DFT results

r²SCAN+U shifted to the HSE06 gap gives MnPbTeO6 (#149) an onset of direct absorption at 1 per μm of 3.09 eV, a calculated onset above band gap of 0.53 eV, an onset of direct absorption at 10 per μm of 3.28 eV, a direct absorption at 589 nm of 0.00 per μm and an efficiency of an ideal solar cell 0.5 μm thick by direct absorption of 3.1 %.
r²SCAN with spin–orbit coupling gives hole transport in monoclinic silver(II) oxide (remark: The undoped crystal's own electrons and holes change the coefficient by 10 μV/K or more up to 10¹⁹ per cm³ at 300 K, up to 10²⁰ at 600 K and up to 10²¹ at 900 K, and the second set's often at heavier doping and lower temperature too. Those values, of which some even have their sign reversed, hang on the gap, and on giving electrons and holes the same relaxation time. r2SCAN usually makes a gap too narrow. HSE06 gives these bands a gap of 0.84 eV) a Seebeck coefficient at 300 K (doping 1e+18 per cm³) of -126 μV/K, a Seebeck coefficient at 300 K (doping 1e+19 per cm³) of 201 μV/K, a Seebeck coefficient at 300 K (doping 1e+20 per cm³) of 267 μV/K and a Seebeck coefficient at 300 K (doping 1e+21 per cm³) of 103 μV/K.
r²SCAN gives BeZn3S4 (#215) a mean on site force constant (Zn) of 119 N/m, a mean on site force constant (Be) of 115 N/m and a mean on site force constant (S) of 166 N/m.
HSE06 gives NpTl2I4Br2 (#12) a calculated least direct gap of 2.35 eV.
r²SCAN predicts that TaV2Sb (P42/mmc) has a colour CIELAB (L*) of 82, a colour CIELAB (a*) of 0.00, a colour CIELAB (b*) of 2 and a colour CIELAB (C*) of 2.
r²SCAN+U predicts that RuCuLaSrO6 (#7) has a field gradient Vzz (Ru) of 4.06 ×10²¹ V/m², a field gradient's asymmetry (Ru) of 0.14, a quadrupole coupling size (Ru) of 45.1 MHz and a highest NQR line (Ru) of 13.5 MHz.
r²SCAN gives PtY2Ge2 (#127) a plasma frequency of 2.43 eV, a rms Fermi velocity of 3.32 ×10⁵ m/s, a resistivity times mean free path of 31.6 ×10⁻¹⁶ Ω m², a lowest plasma frequency of 2.32 eV, a highest plasma frequency of 2.63 eV and a resistivity times mean free path along best axis of 24.7 ×10⁻¹⁶ Ω m².
r²SCAN with HSE06 band edges predicts that Al on Si's site in Ag2CdSiSe2S2 (C2) (in the growth that favours it most) has a formation energy with Fermi level at valence band top (charge 0) of 0.99 eV and a formation energy with Fermi level at valence band top (charge -1) of 1.14 eV.
r²SCAN+rVV10 with HSE06 band edges gives the 1L-PdSe2/ZrSiS interface (remark: this method failed a lab check: a barrier's change between two contacts, against spectra) an electron barrier of 1.099 eV and a hole barrier of 1.146 eV.
r²SCAN predicts that SrPdP (P63/mmc) has a vibrational free energy (50 K) of 28 meV/atom, a vibrational free energy (100 K) of 23 meV/atom, a vibrational free energy (200 K) of 1 meV/atom, a vibrational free energy (298 K) of -32 meV/atom, a vibrational free energy (600 K) of -176 meV/atom and a vibrational free energy (1000 K) of -426 meV/atom.
r²SCAN with HSE06 band edges predicts that interstitial titanium (Ti(i)) in Ti4Ag2O9 (#12) (remark: further charges may be stable) has a transition level above valence band (+3/+2) of 1.36 eV, a transition level below conduction band (+3/+2) of 1.81 eV, a transition level above valence band (+2/+1) of 2.45 eV and a transition level below conduction band (+2/+1) of 0.72 eV.
r²SCAN+U predicts that PuFePbO6 (#163) has a calculated band gap of 1.24 eV.
r²SCAN gives HgAg2GeO4 (#42) a states at Fermi level with spin-orbit coupling of 0.04 per eV per atom.
r²SCAN predicts that TiVCo (Cmcm) has a Curie temperature of 438 K, a mean field temperature of 572 K, a Curie Weiss temperature of 572 K and a magnon bandwidth of 568 meV.
mBEEF gives WSn3S6Se2 (#156) (remark: doubtful: it includes the strain energy of another functional's geometry) a formation energy of -0.31 eV/atom.
r²SCAN gives Rh2Y2Sb (#71) a resistivity times mean free path along worst axis of 42.1 ×10⁻¹⁶ Ω m².